First-principles data

| formula | symmetry | functional | result |
|---|---|---|---|
| Pb4O2SCl2 | C2/m | r2SCAN+SOC | valence spin splitting 0.00 meV; valence spin splitting coefficient α 0.00 eV Å; conduction spin splitting 0.00 meV; conduction spin splitting coefficient α 0.00 eV Å |
| indium monoiodide (InI) | Cmcm | r2SCAN+SOC | valence spin splitting 0.00 meV; valence spin splitting coefficient α 0.00 eV Å; conduction spin splitting 0.00 meV; conduction spin splitting coefficient α 0.00 eV Å |
| AgSrO2 | C2/m | r2SCAN+SOC | valence spin splitting 0.00 meV; valence spin splitting coefficient α 0.00 eV Å; conduction spin splitting 0.00 meV; conduction spin splitting coefficient α 0.00 eV Å |
| Na3OsN3 | Cmcm | r2SCAN+SOC | valence spin splitting 0.00 meV; valence spin splitting coefficient α 0.00 eV Å; conduction spin splitting 0.00 meV; conduction spin splitting coefficient α 0.00 eV Å |
| ReLi5O6 | C2/m | r2SCAN+SOC | valence spin splitting 0.00 meV; valence spin splitting coefficient α 0.00 eV Å; conduction spin splitting 0.00 meV; conduction spin splitting coefficient α 0.00 eV Å |
| zirconium selenite (Zr(SeO3)2) | P-3m1 | r2SCAN+SOC | valence spin splitting 0.00 meV; valence spin splitting coefficient α 0.00 eV Å; conduction spin splitting 0.00 meV; conduction spin splitting coefficient α 0.00 eV Å |
| Sc2RaF8 | C2 | r2SCAN+SOC | valence spin splitting 28 meV; valence spin splitting coefficient α 0.10 eV Å; conduction spin splitting 10 meV |
| LiTlSnBr6 | P-31c | r2SCAN+SOC | valence spin splitting 0.00 meV; valence spin splitting coefficient α 0.00 eV Å; conduction spin splitting 0.00 meV; conduction spin splitting coefficient α 0.00 eV Å |
| La4N2SeS2 | C2/m | r2SCAN+SOC | valence spin splitting 0.00 meV; valence spin splitting coefficient α 0.00 eV Å; conduction spin splitting 0.00 meV; conduction spin splitting coefficient α 0.00 eV Å |
| WCaSrBaO6 | P-1 | r2SCAN+SOC | valence spin splitting 0.00 meV; valence spin splitting coefficient α 0.00 eV Å; conduction spin splitting 0.00 meV; conduction spin splitting coefficient α 0.00 eV Å |
| C14H16F2O2 | P-1 | r2SCAN+SOC | valence spin splitting 0.00 meV; valence spin splitting coefficient α 0.00 eV Å; conduction spin splitting 0.00 meV; conduction spin splitting coefficient α 0.00 eV Å |
| BaBi2SnS6 | R3 | r2SCAN+SOC | valence spin splitting 7 meV; valence spin splitting coefficient α 0.26 eV Å; conduction spin splitting 610 meV |
| olivine cadmium orthogermanate | - | r2SCAN+SOC | valence spin splitting 0.00 meV; valence spin splitting coefficient α 0.00 eV Å; conduction spin splitting 0.00 meV; conduction spin splitting coefficient α 0.00 eV Å |
| PaAc2RbS6 | R3 | r2SCAN+SOC | valence spin splitting 10 meV; valence spin splitting coefficient α 0.14 eV Å; conduction spin splitting 28 meV |
| Ba2CaV2O18P4 | Pc | r2SCAN+SOC | valence spin splitting 0.00 meV; conduction spin splitting 0.00 meV |
| C23H22O5 | P1 | r2SCAN+SOC | valence spin splitting 0.00 meV; conduction spin splitting 0.00 meV |